Simulation summary

[r²SCAN] Hf3NbCN3 in Amm2, biaxially strained by -1% in the (001) plane: DOS within ~0.2 eV of E_F = 0.282 states/eV per atom, energy relative to the unstrained structure = 5.049 meV/atom, average in-plane normal stress (+ tensile, − compressive) = -7.099 GPa
[r²SCAN] Ca3B2N4 in Pnnm: modulus of rigidity = 47.3 GPa, E = 121 GPa, Poisson ratio = 0.28, density = 2.52 g/cm³, bulk modulus = 93.1 GPa, universal anisotropic index = 0.58; vs experiment: Ca3B2N4 (β, cubic, Im-3m): density = 2.511 g/cm³ (calculated from X-ray cell)
[r2SCAN+rVV10] fcc Cu (111) with an orthorhombic Nb2B3 (111) overlayer, fit 4: work of separation (WoS) = 3.16 J/m², shortest nearest-neighbour distance across the interface = 2.04 Å, junction contact potential = -0.611 eV
[r2SCAN shifted to the HSE06 gap] imiterite Ag2HgS2: static refractive index n(0) = 2.89, optical dielectric constant = 8.37, refractive index at a wavelength of 589 nm = 3.24, double refraction at long wavelengths = 0.253, birefringence (λ = 589 nm) = 0.351, lowest photon energy with direct absorption coefficient α_dir ≥ 1 μm⁻¹ = 1.70 eV
[r2SCAN+U] Tl3CeF6 in P2_1/c: net magnetization = 0.10 μB/atom
[r²SCAN] CaCu2Sn in P6_3/mmc: width of the hyperbolic frequency range = 0.36 eV, average interband dielectric loss factor ε″ over the 800–2500 nm band = 18
[r²SCAN] SrLa5Al3 in P6_3/mcm: L* value = 82, CIE 1976 a* coordinate = 2, colour coordinate b* = 0.00, CIELAB chroma = 2
[r²SCAN] FePd4Au in Pmmm: V/N = 15.0 Å3/atom